First-principles data

Q: What does r²SCAN give for Ag2AuAlF6 in C2/m?
A: The constant-volume heat capacity at 50 K is 67 J/(mol K), the constant-volume heat capacity at 100 K is 120 J/(mol K), the constant-volume heat capacity at 200 K is 183 J/(mol K), the constant-volume heat capacity at 298 K is 212 J/(mol K), the constant-volume heat capacity at 600 K is 238 J/(mol K) and the constant-volume heat capacity at 1000 K is 245 J/(mol K).

Q: What does r²SCAN give for La3ScMg4 in P4/mmm?
A: The energy above the convex hull is 36 meV per atom, the cohesive energy per atom is 2.92 eV/atom, the total density of states (TDOS) at EF is 0.84 per eV per atom, the unrenormalized Sommerfeld coefficient γ0 is 15.92 mJ/(mol K²) and the density is 3.95 g cm⁻³.

Q: What does PBEsol+DMFT give for NbCo4Ti5 in P4/mmm (at 3 GPa)?
A: The γ is 43.93 mJ/(mol K²).

Q: What does r²SCAN give for V2WCr6 in R-3?
A: The energy above the convex hull is 100 meV per atom, the cohesive energy per atom is 4.17 eV/atom, the total density of states (TDOS) at EF is 0.75 per eV per atom, the unrenormalized Sommerfeld coefficient γ0 is 15.84 mJ/(mol K²), the density is 8.37 g cm⁻³ and the energy of formation including the spin-orbit interaction is 0.084 eV/atom.